Computed values

DFT-r2SCAN predicts that BiScS3 [R3c] (remark: signs depend on the cell's orientation) has an electro-optic coefficient r13 of 5.29 pm/V, an electro-optic coefficient r33 of 4.87 pm/V, an electro-optic coefficient r22 of 4.20 pm/V and an electro-optic coefficient r51 of 3.28 pm/V.
DFT-HSE06 gives Ba on Si's site in amorphous Si3N4 (mean over sites) (remark: this method missed its lab check in oxides; a learned potential made the glass; only 2 of 6 sites gave a value) a vertical defect level above E_v, charge state -2 to -1 of 0.86 eV and a vertical transition level (-2 → -1), depth below the conduction band minimum of 3.48 eV.